Calculated properties

Calculations on ordered W0.5Mo0.5 [Fd-3m] with LDA (VWN) (remark: doubtful) yield a Fermi velocity averaged over the Fermi surface of 4.759 10⁵ m/s.
Calculations on the (1 0 0) surface plane of CrO6TaTi [P42nm] (terminated by 3 O over CrTiTa) with r2SCAN+U yield a shift of the outer O atoms toward the vacuum, relative to the slab midplane of 0.05 Å.
With r²SCAN, we obtain for As2Ce2O9 [Cmce] a mean Bader charge on cerium atoms of 2.52 e, a mean Bader charge on arsenic atoms of 2.87 e and a mean Bader charge on oxygen atoms of -1.20 e.
Calculations on SrSn0.5Ti0.5O3/AgTaO3 on PrScO3(001) with a dielectric-dependent hybrid with spin–orbit coupling (remark: this method failed a lab check: barrier for electrons) yield a CBO (second layer − the first layer) of -0.928 eV.